Calculated properties

We ran RPBE on alpha-MoO$_{3}$ (Pnma, #62) (compare: structure) and found that its band gap in RPBE is 2.31 eV. As measured, MoO3 (Pnma) has an optical gap of 3.05 eV (direct edge, optical spectra).